formula & space group & case & theory & result \\
\hline
cubic terbium(III) oxide & - & - & DFT-r2SCAN & electron effective mass for density of states calculations 0.50 m₀; 300 K effective density of conduction-band states N_C 9e+18 cm⁻³; energy difference between the first and second conduction bands 0.61 eV; hole eff. mass 4.6 m₀; density-of-states mass m_d* for holes 13 m₀; effective DOS N_v (T = 300 K) 1.1e+21 cm⁻³ \\
CaCuGe2O6 & P21/c & - & DFT-r2SCAN & Ca-projected ⟨ω_ph⟩ 196 cm⁻¹; Cu-projected ⟨ω_ph⟩ 205 cm⁻¹; Ge-projected ⟨ω_ph⟩ 291 cm⁻¹; O-projected ⟨ω_ph⟩ 466 cm⁻¹ \\
Na5Tb4Si4O16F & I-4 & neutral V(F) defect, F-rich conditions & DFT-r2SCAN & formation enthalpy 6.8 eV \\
SrMgSi & Pnma & B(Si) defect, defect formation energy minimized over growth conditions & r²SCAN with HSE06 band edges & midgap formation energy 2.12 eV \\